Computed values

tetragonal AlZn<sub>2</sub>SrGe (I4mm) | r2SCAN meta-GGA | unscreened plasma energy of the conduction electrons 4.62 eV | minimum unscreened ħω_p over polarizations 3.16 eV | energy of the lowest-lying plasmon 12.93 eV | percentage of solar radiation absorbed by an opaque slab 45 % | visible light transmission (VLT) through a 10 nm film 22 % | hyperbolic spectral bandwidth Δ(ħω) 0.07 eV
orthorhombic In<sub>4</sub>Pd<sub>4</sub>Y<sub>3</sub> (Immm) | r2SCAN meta-GGA | unscreened plasma energy of the conduction electrons 3.98 eV | minimum unscreened ħω_p over polarizations 3.40 eV | energy of the lowest-lying plasmon 11.78 eV | −ε′/ε″ (633 nm) 0.22 | percentage of solar radiation absorbed by an opaque slab 38 % | visible light transmission (VLT) through a 10 nm film 30 %
MgCu2In2 (P-3m1) | r2SCAN meta-GGA | unscreened plasma energy of the conduction electrons 5.91 eV | minimum unscreened ħω_p over polarizations 5.62 eV | energy of the lowest-lying plasmon 12.37 eV | percentage of solar radiation absorbed by an opaque slab 38 % | visible light transmission (VLT) through a 10 nm film 9 % | hyperbolic spectral bandwidth Δ(ħω) 0.00 eV
tetragonal CuBaS<sub>2</sub> (P4/nmm) | r2SCAN meta-GGA | unscreened plasma energy of the conduction electrons 3.36 eV | minimum unscreened ħω_p over polarizations 1.37 eV | energy of the lowest-lying plasmon 12.69 eV | percentage of solar radiation absorbed by an opaque slab 70 % | visible light transmission (VLT) through a 10 nm film 87 % | hyperbolic spectral bandwidth Δ(ħω) 0.14 eV
orthorhombic InPdLa (Pnma) | r2SCAN meta-GGA | unscreened plasma energy of the conduction electrons 2.71 eV | minimum unscreened ħω_p over polarizations 2.36 eV | energy of the lowest-lying plasmon 11.84 eV | −ε′/ε″ (633 nm) 0.07 | percentage of solar radiation absorbed by an opaque slab 43 % | visible light transmission (VLT) through a 10 nm film 26 %
cubic Cd<sub>2</sub>YbGd (Fm-3m) | r2SCAN meta-GGA | unscreened plasma energy of the conduction electrons 2.86 eV | energy of the lowest-lying plasmon 9.06 eV | −ε′/ε″ (633 nm) 0.02 | percentage of solar radiation absorbed by an opaque slab 42 % | visible light transmission (VLT) through a 10 nm film 29 % | ⟨ε<sub>2</sub>^inter⟩ (800–2500 nm) 32
tetragonal Ga<sub>3</sub>Zn<sub>4</sub>AgSr<sub>2</sub> (P-4m2) | r2SCAN meta-GGA | unscreened plasma energy of the conduction electrons 5.03 eV | minimum unscreened ħω_p over polarizations 4.40 eV | energy of the lowest-lying plasmon 11.75 eV | −ε′/ε″ (633 nm) 0.21 | percentage of solar radiation absorbed by an opaque slab 34 % | visible light transmission (VLT) through a 10 nm film 23 %
tetragonal CuTiAs<sub>2</sub> (P4/nmm) | r2SCAN meta-GGA | unscreened plasma energy of the conduction electrons 3.86 eV | minimum unscreened ħω_p over polarizations 2.31 eV | energy of the lowest-lying plasmon 18.80 eV | −ε′/ε″ (633 nm) 0.03 | percentage of solar radiation absorbed by an opaque slab 42 % | visible light transmission (VLT) through a 10 nm film 20 %